Computed values

NiPdIn₂ (Fm3̄m) | r2SCAN | colour CIELAB (L*): 76 | colour CIELAB (a*): -5 | colour CIELAB (b*): -4 | colour CIELAB (C*): 7
Ge₇Si (Cm) | SevenNet-0 (machine-learned potential) | lowest optical phonon at the zone centre (negative if imaginary): 59.88 cm⁻¹
Bi₃GaTe₆ (P3m1) | r²SCAN+rVV10 | net moment: 0.00 μB per atom
Mn₄Fe₈NiPd (C2) | r2SCAN (remark: doubtful: the result may owe much to the strain of another method's geometry) | net moment: 2.56 μB per atom
FeSb3(PO4)6 (R3) | r²SCAN+U | field gradient Vzz (Fe): -0.49 ×10²¹ V/m² | field gradient's asymmetry (Fe): 0.00
NiSc₂O₅ (P1̄) | r²SCAN+U | volume: 11.3 Å³ per atom
La2Pd4SbAs3 (P-4m2) | r2SCAN | states at the Fermi level: 0.45 per eV per atom
Ga7B3 (R-3m) | r2SCAN | net moment: 0.00 μB per atom
InAsSe₃ (P3m1) | HSE06 | complexity factor of the electrons in HSE06: 1.3 | electron mass in HSE06, in the lightest direction: 0.17 mₑ | electron mass in HSE06, in the heaviest direction: 0.43 mₑ | least vertical distance from the electrons' band to the next, near its edge, in HSE06: 0.93 eV | assured complexity factor of the electrons in HSE06: 1.1 | assured density-of-states mass of the electrons in HSE06: 0.21 mₑ
hexagonal NbN (101̄0) grown on Lu₂O₃ (110) | r²SCAN+rVV10 | shortest distance across: 1.87 Å | interface dipole: 3.04 eV
Ca₅MgCu (P4/mmm) | r2SCAN | field gradient Vzz (Mg): -1.16 ×10²¹ V/m² | field gradient's asymmetry (Mg): 0.00 | quadrupole coupling size (Mg): 5.60 MHz | highest NQR line (Mg): 1.68 MHz | field gradient Vzz (Cu): -2.80 ×10²¹ V/m² | field gradient's asymmetry (Cu): 0.00
Y8Ni2Pd (C2/m) | r2SCAN | nearest neighbours (Y–Ni): 2.67 Å | nearest neighbours (Y–Pd): 2.99 Å
Ba₅Ag₆ (Cmmm) | r2SCAN | elastic constant (C44): 12.1 GPa | elastic constant (C55): 14.7 GPa | elastic constant (C66): 14.1 GPa
TiMoGe₄ (F222) | LDA | volume: 14.8 Å³ per atom
KAuH₂ (Immm) | PBEsol | lowest optical phonon at the zone centre (negative if imaginary): -46.63 cm⁻¹
Sc₃Ag₄Ga₂ (C2/m) | r2SCAN | mean Bader charge (Sc): 1.55 e | mean Bader charge (Ag): -0.92 e | mean Bader charge (Ga): -0.49 e